DFT results

With r²SCAN, we obtain for Pt3Sc7 (P6_3mc, no. 186) a nearest neighbours (Sc–Pt) of 2.69 Å.

With r²SCAN, we obtain for RhHf3O (Cmcm, no. 63) a nearest neighbours (Hf–O) of 2.29 Å and a nearest neighbours (Hf–Rh) of 2.67 Å.

Calculations on SrPd2InGe (P4/nmm) with r²SCAN yield a nearest neighbours (Pd–Ge) of 2.50 Å, a nearest neighbours (Pd–In) of 2.78 Å and a nearest neighbours (Sr–Pd) of 3.36 Å.

With r2SCAN+rVV10, we obtain for HgRb2O (Cm, no. 8) a nearest neighbours (Hg–O) of 2.25 Å and a nearest neighbours (Rb–O) of 2.76 Å.

Calculations on Dy2GeTaN5 (Cmc2_1, no. 36) with r²SCAN yield a nearest neighbours (Ge–N) of 1.85 Å, a nearest neighbours (Ta–N) of 1.98 Å and a nearest neighbours (Dy–N) of 2.37 Å.

With r²SCAN, we obtain for HfVMn (Amm2) a nearest neighbours (V–V) of 2.50 Å, a nearest neighbours (Mn–Mn) of 2.51 Å, a nearest neighbours (V–Mn) of 2.51 Å, a nearest neighbours (Hf–Mn) of 2.93 Å and a nearest neighbours (Hf–V) of 2.96 Å.

With r²SCAN, we obtain for SrPt2InGe (P4/nmm) a nearest neighbours (Pt–Ge) of 2.47 Å, a nearest neighbours (Pt–In) of 2.77 Å and a nearest neighbours (Sr–Pt) of 3.36 Å.

Calculations on Ba2PdAu3 (Pmm2) with r²SCAN yield a nearest neighbours (Pd–Au) of 2.70 Å, a nearest neighbours (Au–Au) of 2.79 Å, a nearest neighbours (Ba–Au) of 3.40 Å and a nearest neighbours (Ba–Pd) of 3.41 Å.

Calculations on Sn2Ag8Mg (Immm, no. 71) with r²SCAN yield a nearest neighbours (Ag–Ag) of 2.84 Å, a nearest neighbours (Ag–Sn) of 2.89 Å and a nearest neighbours (Mg–Ag) of 2.90 Å.

With r²SCAN, we obtain for Pd12La (I4/mmm, no. 139) a nearest neighbours (Pd–Pd) of 2.62 Å and a nearest neighbours (La–Pd) of 3.19 Å.

Calculations on CuF3 (R-3c, no. 167) with r²SCAN yield a nearest neighbours (Cu–F) of 1.88 Å.

With r²SCAN, we obtain for Ba3Ag4Ga4 (Immm) a nearest neighbours (Ag–Ga) of 2.66 Å, a nearest neighbours (Ba–Ag) of 3.52 Å and a nearest neighbours (Ba–Ga) of 3.53 Å.

Calculations on PtNi4Ca2Ge3 (P-4m2, no. 115) with r²SCAN yield a nearest neighbours (Ni–Ge) of 2.33 Å, a nearest neighbours (Ni–Pt) of 2.46 Å and a nearest neighbours (Ca–Ni) of 3.06 Å.

With r²SCAN, we obtain for MgAu6Zn5 (Cmmm) a nearest neighbours (Au–Zn) of 2.68 Å and a nearest neighbours (Mg–Au) of 2.77 Å.

With r²SCAN, we obtain for AlGaAuZr (Pmmm, no. 47) a nearest neighbours (Au–Al) of 2.85 Å and a nearest neighbours (Zr–Ga) of 2.85 Å.

With r²SCAN, we obtain for Au13Ga5 (Pm) a nearest neighbours (Au–Ga) of 2.64 Å and a nearest neighbours (Au–Au) of 2.82 Å.

Calculations on Ga9Pd2Dy3 (Immm, no. 71) with r²SCAN yield a nearest neighbours (Ga–Ga) of 2.50 Å, a nearest neighbours (Pd–Ga) of 2.58 Å, a nearest neighbours (Dy–Pd) of 3.04 Å and a nearest neighbours (Dy–Ga) of 3.05 Å.

Calculations on BaLiB3S6 (Cc, no. 9) with r²SCAN yield a nearest neighbours (B–S) of 1.78 Å, a nearest neighbours (Li–S) of 2.46 Å and a nearest neighbours (Ba–S) of 3.19 Å.

Calculations on V2PtS6 (C2/m, no. 12) with r2SCAN+rVV10 yield a nearest neighbours (Pt–S) of 2.33 Å and a nearest neighbours (V–S) of 2.36 Å.

With r²SCAN, we obtain for Ga2MnHf (P4/mmm, no. 123) a nearest neighbours (Hf–Ga) of 2.83 Å and a nearest neighbours (Mn–Ga) of 2.83 Å.

With r²SCAN, we obtain for Ga4Au3PtLa2 (P-4m2, no. 115) a nearest neighbours (Au–Ga) of 2.54 Å, a nearest neighbours (Pt–Ga) of 2.57 Å and a nearest neighbours (La–Au) of 3.38 Å.

With r²SCAN, we obtain for Rh8YCa3 (R3m, no. 160) a nearest neighbours (Rh–Rh) of 2.64 Å, a nearest neighbours (Ca–Rh) of 3.08 Å and a nearest neighbours (Y–Rh) of 3.09 Å.

With r²SCAN, we obtain for Ca3Pt2 (R-3) a nearest neighbours (Ca–Pt) of 2.88 Å.

With r2SCAN+rVV10, we obtain for PdBa4N (C2/m, no. 12) a nearest neighbours (Ba–N) of 2.70 Å and a nearest neighbours (Ba–Pd) of 3.02 Å.

With r2SCAN+rVV10, we obtain for AgScTe2 (P-4m2) a nearest neighbours (Ag–Te) of 2.82 Å and a nearest neighbours (Sc–Te) of 2.82 Å.

Calculations on SnK2Br4 (P2_12_12, no. 18) with r2SCAN+rVV10 yield a nearest neighbours (Sn–Br) of 2.93 Å and a nearest neighbours (K–Br) of 3.22 Å.

Calculations on Na2MnBr2Cl2 (Cmmm) with r2SCAN+U+rVV10 yield a nearest neighbours (Mn–Cl) of 2.56 Å, a nearest neighbours (Mn–Br) of 2.71 Å and a nearest neighbours (Na–Cl) of 2.77 Å.

With r2SCAN+rVV10, we obtain for BiTm2Tl3Te6 (C2/m, no. 12) a nearest neighbours (Tm–Te) of 3.05 Å, a nearest neighbours (Bi–Te) of 3.13 Å and a nearest neighbours (Tl–Te) of 3.37 Å.

With r²SCAN, we obtain for GaZnAg4 (Pmm2, no. 25) a nearest neighbours (Ag–Zn) of 2.59 Å, a nearest neighbours (Ag–Ga) of 2.60 Å and a nearest neighbours (Ag–Ag) of 2.84 Å.

Calculations on Pu6VO12 (R-3) with r²SCAN yield a nearest neighbours (V–O) of 2.07 Å and a nearest neighbours (Pu–O) of 2.25 Å.

With r²SCAN, we obtain for PtCo3Fe (P2_1/m, no. 11) a nearest neighbours (Co–Co) of 2.44 Å, a nearest neighbours (Fe–Co) of 2.45 Å and a nearest neighbours (Co–Pt) of 2.55 Å.

Calculations on Sc6SiP2Se3 (C2/m, no. 12) with r²SCAN yield a nearest neighbours (Sc–P) of 2.62 Å, a nearest neighbours (Sc–Si) of 2.64 Å and a nearest neighbours (Sc–Se) of 2.77 Å.